* rhombohedral Ge6C [R3m, #160], neutral vacancy on the carbon sublattice (site 1 of 2), 42-atom supercell: PBEsol average DOS within approximately ±0.4 eV of the Fermi level 0.170 states/eV per atom
* Zr4AuGa [P4/mcc], neutral Ga interstitial, 24-atom cell: r2SCAN+SOC average DOS within approximately ±0.4 eV of the Fermi level 0.919 states/eV per atom